Calculations on GeO2 (germanium(IV) oxide) (Ia-3d, No. 230) with r2SCAN yield a cell volume V (72 atoms) of 1134 Å³ and a volume per atom of 15.75 Å³.